Computed values

r2SCAN+U gives monoclinic Ba3Mo2O8 (C2) a magnetic moment of 0.0 μB/atom.

r2SCAN predicts that monoclinic calcium metavanadate (C2/c) has a bulk over shear modulus of 2.03, a longitudinal sound speed of 4.80 km/s, a transverse sound speed of 2.62 km/s, a mean sound speed of 2.92 km/s, a Debye temperature of 345 K and a minimum lattice thermal conductivity of 0.88 W/(m K).

r2SCAN+rVV10 gives triclinic In2TeS5 (P1) a mean on site force constant (In) of 147 N/m, a mean on site force constant (Te) of 179 N/m and a mean on site force constant (S) of 118 N/m.

r2SCAN predicts that hexagonal Zr6RuTe2 (P-62m) has an electron phonon coupling lambda of 0.61, a three lowest branches share of lambda of 40 %, a superconducting temperature of 2.0 K, a superconducting temperature anisotropic of 2.4 K, a superconducting temperature by McMillan's formula of 2.3 K and a superconducting temperature by Allen and Dynes formula of 2.4 K.

r2SCAN+rVV10 with HSE06 band edges gives Rb vacancy in Rb2SrThS4 (P2/m) (site 1a at 0 0 0, in the growth that favours it most) (remark: further charges may be stable) a formation energy with Fermi level in mid gap of 0.33 eV.

r2SCAN gives C11b Zr2Cu a phonon energy below which half of the resistivity at 77 K lies of 8.0 meV.

r2SCAN+rVV10 predicts that rhombohedral Ca2SBr2 (R-3m) has a formation energy of -2.4 eV/atom.

r2SCAN + SOC gives free carriers (electrons) in tetragonal Sr3Lu2O6 (I4/mmm) a Seebeck coefficient at 900 K (doping 1e+18 per cm³) of -599 μV/K, a Seebeck coefficient at 900 K (doping 1e+19 per cm³) of -403 μV/K, a Seebeck coefficient at 900 K (doping 1e+20 per cm³) of -227 μV/K and a Seebeck coefficient at 900 K (doping 1e+21 per cm³) of -89 μV/K.

r2SCAN gives tetragonal Sr2Pd4Ge3Sb (P-4m2) an interband ε2 (3 eV) of 4.8 and an interband ε2 (5 eV) of 7.2.

r2SCAN + SOC predicts that rhombohedral BaLa2Ni9 (R-3m) has a spin magnetisation of 0.10 T.

r2SCAN+U gives alpha1-chromium(II) diphosphate (C2/c) an electron density of states mass of 14 m_e, an effective density of conduction states at 300 K of 1.4e+21 per cm³, a distance to the next conduction band of its spin of 0.00 eV, a hole density of states mass of 16 m_e, an effective density of valence states at 300 K of 1.5e+21 per cm³ and a distance to the next valence band of its spin of 0.00 eV.

PET-OMAD-S+D3(BJ) (machine-learned potential) gives Mg replacing Na (MgNa) in monoclinic sodium trithiocarbonate (C2/c) (1 out of 12) a substitution energy of -0.2 eV.

r2SCAN predicts that orthorhombic ScIn2GaN4 (Pmn2_1) has a shear modulus of 60 GPa and a Young's modulus of 159 GPa.

r2SCAN gives cubic La4PdIn12 (Im-3m) a states at the Fermi level per eV per atom of its element (La 5d) of 0.31, a states at the Fermi level per eV per atom of its element (La 4f) of 0.077, a states at the Fermi level per eV per atom of its element (Pd 4d) of 0.086, a states at the Fermi level per eV per atom of its element (In 5s) of 0.051 and a states at the Fermi level per eV per atom of its element (In 5p) of 0.15.

r2SCAN gives orthorhombic La2Rh2Zn (Immm) an interband ε2 (0.5 eV) of 33, an interband ε2 (0.75 eV) of 32, an interband ε2 (1 eV) of 24, an interband ε2 (1.25 eV) of 21, an interband ε2 (1.5 eV) of 20 and an interband ε2 (2 eV) of 15.

HSE06 gives NdYbSe3 (Cmcm) (remark: 4f levels left out) a calculated least direct gap of 1.16 eV.

PBEsol predicts that FrNbF6 (R-3) has a shear modulus (Hill average) of 5.27 GPa, a Young's modulus (Hill average) of 12.42 GPa, an elastic constant C11 of 15.46 GPa, an elastic constant C12 of 0.38 GPa and an elastic constant C13 of 1.62 GPa.

the RPA on formation and cohesion (on r2SCAN's orbitals) predicts that Pt3Si (Pm-3m) has a cohesive energy by the RPA of 5.60 eV per atom and a formation energy by the RPA of -0.301 eV per atom. Experiment gives Pt3Si (phase not stated) a formation enthalpy of -211 kJ/mol (298 K).

r2SCAN predicts that orthorhombic Ti2NbAl has a shear modulus of 62 GPa and a Young's modulus of 162 GPa.

r2SCAN+rVV10 predicts that RbPaOS2 (P21/m) has a volume of 27 Å³/atom.

r2SCAN predicts that orthorhombic La2Zn5Ge3 (Ibam) has a states at the Fermi level per eV per atom of its element (La 5d) of 0.42, a states at the Fermi level per eV per atom of its element (La 4f) of 0.13, a states at the Fermi level per eV per atom of its element (Zn 3d) of 0.007, a states at the Fermi level per eV per atom of its element (Ge 4s) of 0.024 and a states at the Fermi level per eV per atom of its element (Ge 4p) of 0.18.

an optimally tuned hybrid (PBE-based) gives orthorhombic Mg2Cd3S5 (Imm2) a tuned share of exact exchange at short range of 32.0 % and a spread of the Wannier function that it's tuned on of 2.53 Å².

r2SCAN predicts that monoclinic Sr3Al2Si4 (C2/m) has a unscreened plasma energy of free electrons of 3.81 eV, a least unscreened plasma energy over polarisations of 2.45 eV, a lowest plasmon of 13.03 eV, a sunlight absorbed by an opaque piece of 53 %, a daylight through a 10 nm film of 50 % and a width of hyperbolic range of 0.00 eV.

r2SCAN predicts that hexagonal Zr6FeIn2 (P-62m) has a states at the Fermi level of 0.78 per eV per atom.